Simulation summary

- Zr2NbSi2 (space group C2/m): DFT (r2SCAN) average energy of a set of vacancies 2.66 eV
- Na2CeBiSe4 (space group P2/m): r2SCAN+rVV10 shifted to the HSE06 gap static index of refraction (electronic only) 2.46, high-frequency dielectric constant ε∞ 6.04, refractive index at 589 nm 2.59, static electronic birefringence 0.161, birefringence value (Δn) at λ = 589 nm 0.201, lowest photon energy with direct absorption coefficient α_dir ≥ 1 μm⁻¹ 2.86 eV